formula & symmetry & system & method & remark & result \\
\hline
SrSnO3 & Cmcm & Li on Sr's site & r2SCAN with HSE06 band edges & further charges may be stable & emission bandwidth at room temperature for electron capture by a center of charge 0 0.61 eV \\
SrFe2(SO3)4 & P2/m & - & r2SCAN+U & - & electric field gradient Vzz at Sr 3.05 ×10²¹ V/m²; (Vxx − Vyy)/Vzz at the Sr site 0.41; unsigned quadrupole coupling constant (QCC) of Sr 22.5 MHz; max. NQR freq. (Sr) 3.70 MHz \\
Co3Ga2Ge & Cmmm & - & rev-vdW-DF2 & doubtful: it includes the strain energy of another functional's geometry & E_form -0.22 eV atom⁻¹ \\
SrCa2Ga & Cmcm & - & r²SCAN & - & gallium 4s occupation number per atom 1.7; centroid of the occupied Ga 4s PDOS (EF = 0) -5.78 eV; gallium 4p occupation number per atom 3.8; centroid of the occupied Ga 4p PDOS (EF = 0) -1.08 eV \\
Ti5Mn3C & P4/mmm & - & GGA-PBEsol & - & incompressibility 198 GPa \\
CaNb4O8 & Cm & - & r²SCAN & - & D_calc 5.60 g/cc; decomposition energy (negative if stable) -8 meV per atom; cohesive energy per atom 6.76 eV atom⁻¹; D(EF) 0.23 per eV per atom \\
Tl(0001)/M′-fergusonite-structured YTaO4(−111) interface & - & - & r2SCAN+rVV10 & this method failed a lab check: a work of adhesion's change between two substrates & W_sep 0.41 J/m^2; work of adhesion (lesser of the work of separation and twice the metal surface energy) 0.41 J/m^2; Young–Dupré contact angle 98 deg \\
NiFe2(PO4)2 & P21/c & - & r2SCAN+U & - & B/G ratio 2.15; compressional wave velocity 6.36 km s⁻¹; transverse elastic wave velocity vt 3.41 km s⁻¹; average sound velocity 3.81 km s⁻¹; Debye temperature 504 K; minimum phonon thermal conductivity 1.4 W/(m·K) \\